Calculated properties

BiLa3O3(010) surface in C2/m, No. 12, outermost layer BiLa3O3, subsurface BiLa3O3 / r²SCAN / calculated gap at face 0.36 eV
nickel sulphate(001) surface in Cmcm, No. 63, outermost layer a half-occupied layer of Ni, subsurface O / r2SCAN+U / calculated gap at face 2.64 eV
CuLaBaS3(001) surface in Pnma, No. 62, outermost layer Ba, subsurface S / r²SCAN / calculated gap at face 1.11 eV
TmBi2O4Br in P4/mmm, (102) surface, ending in O over O and Bi / r²SCAN (remark: 4f levels left out) / calculated gap at face 1.88 eV
CuP15 in P-1, (1-10) surface, ending in 2 P over P / r2SCAN+rVV10 / calculated gap at face 1.29 eV
AlMgBO4(100) surface in Pnma, No. 62, outermost layer Mg, subsurface 2 O / r²SCAN / calculated gap at face 4.41 eV